Calculated properties

vdW-DF-C09 gives GaSbBr (P-3m1) a cell volume (Z = 2) of 158.7 Å³ and a volume per atom of 26.45 Å³.

DFT (PBEsol) gives Rb<sub>2</sub>LiNF<sub>6</sub> (Fm-3m) a cell volume of 515.0 Å³ and a number of formula units Z of 4.

MACE-MPA-0 (machine-learned potential) predicts that USbS (I4/mmm) has a cell volume of 279.8 Å³, a number of formula units Z of 4 and a volume per atom of 23.31 Å³.

DFT (PBEsol) gives SrAg<sub>5</sub> (P6/mmm) a cell volume (6 atoms) of 125.1 Å³.

rSCAN predicts that Ge<sub>5</sub>Si<sub>2</sub>C (Cmm2) has a cell volume of 303.3 Å³ and a number of atoms in the cell of 16.

r2SCAN meta-GGA gives Zr<sub>2</sub>NiGa<sub>3</sub> (Cm) a cell volume of 198.8 Å³ and a number of formula units Z of 2.

SevenNet-0 (machine-learned potential) predicts that NaLaSn2O6 (Imm2) has a cell volume (Z = 2) of 266.3 Å³.

r2SCAN meta-GGA predicts that ScAg<sub>2</sub>Zn (Cmcm) has a cell volume (16 atoms) of 284.0 Å³ and a volume per atom of 17.75 Å³.

r2SCAN+rVV10 gives Rb<sub>2</sub>Ag<sub>2</sub>ThTe<sub>4</sub> (C2/m) a cell volume of 608.9 Å³, a number of formula units Z of 2 and a volume per atom of 33.83 Å³.

r2SCAN+rVV10 gives NiPd<sub>2</sub>Te<sub>2</sub> (Ibam) a cell volume (Z = 4) of 367.0 Å³.

r2SCAN meta-GGA gives La<sub>6</sub>AtO<sub>12</sub> (R-3) a cell volume (hexagonal axes) of 951.9 Å³ and a number of formula units Z of 3.

r2SCAN meta-GGA predicts that Ba3Al2Sn2 (Immm) has a cell volume (Z = 2) of 505.4 Å³.

PBEsol+D3(BJ)+U gives EuZn<sub>2</sub>GaSi (I4mm) a cell volume (10 atoms) of 175.5 Å³.

r2SCAN meta-GGA predicts that AgCuAl<sub>2</sub> (I4/mmm) has a cell volume of 118.4 Å³ and a number of atoms in the cell of 8.

r2SCAN meta-GGA gives zirconium monotelluride (ZrTe) (I4<sub>1</sub>md) a cell volume (Z = 4) of 194.6 Å³ and a volume per atom of 24.33 Å³.

DFT (PBEsol) gives ordered RuP<sub>0.5</sub>As<sub>0.5</sub> (Pmn2<sub>1</sub>) a cell volume (8 atoms) of 112.2 Å³.